Simulation summary

scandium titanium molybdenum carbide ScTiMo2C4 (space group P-3m1), at: M; r²SCAN, harmonic, at constant volume; harmonic heat capacity at 298 K by r2SCAN: 141.6 J/(mol K)
magnesium antimonide Mg3Sb (space group Pm-3m); r²SCAN, harmonic, at constant volume; harmonic heat capacity at 298 K by r2SCAN: 94.8 J/(mol K)
lithium zinc oxide Li2ZnO2 (space group P-3m1); r²SCAN, harmonic, at constant volume; harmonic heat capacity at 298 K by r2SCAN: 92.5 J/(mol K)
sodium barium antimonide NaBaSb (space group P-62m); r²SCAN, harmonic, at constant volume; harmonic heat capacity at 298 K by r2SCAN: 73.2 J/(mol K)
K2AgBi (space group Cmcm), element: Ag; r²SCAN+rVV10, harmonic, at constant volume; harmonic heat capacity at 298 K by r2SCAN: 98.0 J/(mol K)
half-Heusler LiMgSb (space group F-43m); r²SCAN+rVV10, harmonic, at constant volume; harmonic heat capacity at 298 K by r2SCAN: 68.4 J/(mol K)
AlRh(BO3)2 (space group R-3), element: Al; r²SCAN, harmonic, at constant volume; harmonic heat capacity at 298 K by r2SCAN: 142 J/(mol K)
cesium copper magnesium telluride CsCuMgTe2 (space group I-4m2), element: Cu; r²SCAN+rVV10, harmonic, at constant volume; harmonic heat capacity at 298 K by r2SCAN: 120.5 J/(mol K)